crystal	symmetry	functional	result
DyCo(CN)$_{6}$·4H$_{2}$O	Cmcm	r2SCAN+rVV10	rms vibrational amplitude of dysprosium along a single axis at T = 0 K 0.034 angstrom; rms vibrational amplitude of cobalt along a single axis at T = 0 K 0.039 angstrom; rms vibrational amplitude of carbon along a single axis at T = 0 K 0.064 angstrom; rms vibrational amplitude of oxygen along a single axis at T = 0 K 0.081 angstrom; rms vibrational amplitude of nitrogen along a single axis at T = 0 K 0.076 angstrom; rms vibrational amplitude of hydrogen along a single axis at T = 0 K 0.158 angstrom
C$_{3}$H$_{5}$AgOS$_{2}$	P2$_{1}$/c	r2SCAN+rVV10	rms vibrational amplitude of silver along a single axis at T = 0 K 0.053 angstrom; rms vibrational amplitude of hydrogen along a single axis at T = 0 K 0.152 angstrom; rms vibrational amplitude of carbon along a single axis at T = 0 K 0.070 angstrom; rms vibrational amplitude of oxygen along a single axis at T = 0 K 0.069 angstrom; rms vibrational amplitude of sulfur along a single axis at T = 0 K 0.060 angstrom
ZnTmCsTe$_{3}$	Cmcm	r2SCAN+rVV10	rms vibrational amplitude of cesium along a single axis at T = 0 K 0.050 angstrom; rms vibrational amplitude of thulium along a single axis at T = 0 K 0.038 angstrom; rms vibrational amplitude of zinc along a single axis at T = 0 K 0.051 angstrom; rms vibrational amplitude of tellurium along a single axis at T = 0 K 0.041 angstrom
Sn$_{3}$Bi$_{2}$Se$_{6}$	R$\bar{3}$m	r2SCAN+rVV10	rms vibrational amplitude of bismuth along a single axis at T = 0 K 0.038 angstrom; rms vibrational amplitude of tin along a single axis at T = 0 K 0.046 angstrom; rms vibrational amplitude of selenium along a single axis at T = 0 K 0.046 angstrom